Computed values

Cu3Sn in P63/mmc | PET-MAD-S 1.6 (machine-learned potential) | conventional cell volume (Z = 2): 112.5 Å³
MnPO4 in Pnma | r²SCAN+U+rVV10 | unit cell volume (Z = 4): 269.3 Å³
tetragonal NiPtSi2 in P4mm | GGA-PBEsol | cell volume V (Z = 1): 51.71 Å³
CoNiPI in P3m1 | GGA-PBE | volume of the unit cell (4 atoms): 83.97 Å³
RuB2 in Pmmn | vdW-DF-cx | conventional cell volume (Z = 2): 53.64 Å³
rock-salt LuSe in Fm-3m | GGA-PBEsol | unit cell volume: 171.0 Å³ | number of atoms in the cell: 8
rhombohedral PtIr3Eu2 in R-3m | SOGGA | unit-cell volume (hexagonal axes, Z = 3): 322.0 Å³
hexagonal CuRu2 in P6_3/mmc | AM05 | unit cell volume (6 atoms): 77.25 Å³ | volume per atom: 12.87 Å³
CoMn in Pm-3m | MEAM (force field) | cell volume V (Z = 1): 22.77 Å³
cubic HfO2 in Fm-3m | SevenNet-0+D3(BJ) (machine-learned potential) | cell volume V: 128.7 Å³ | number of atoms in the cell: 12 | volume per atom: 10.72 Å³
tetragonal ZnMgSe2 in P4/mmm | PET-OMat-S (machine-learned potential) | unit cell volume: 80.71 Å³ | number of formula units Z: 1
trigonal Rh3Al2Be in P-3m1 | GGA-PBEsol | unit cell volume (Z = 1): 73.75 Å³ | volume per atom: 12.29 Å³
orthorhombic In2HfSc in Cmmm | r²SCAN | unit cell volume (8 atoms): 173.9 Å³ | volume per atom: 21.74 Å³
tetragonal HeTi2Ni2Al10 in I4/mmm | r²SCAN | unit-cell volume (Z = 2): 435.6 Å³
tetragonal GaIrZr4 in I422 | GGA-PBEsol | cell volume (Z = 2): 233.3 Å³ | volume per atom: 19.44 Å³
trigonal NiCo2Nb3Si3 in P3m1 | BEEF-vdW | cell volume V: 138.5 Å³ | number of atoms in the cell: 9